When a (110)-oriented Y3InSe6 surface in Cmc21 is calculated with r2SCAN+rVV10, the surface ionization potential (IP) is 5.80 eV.
We ran r2SCAN + spin-orbit coupling on CoNi3Pt in P21/m and found that its m_orb(Co) for M ∥ b is 0.060 μB.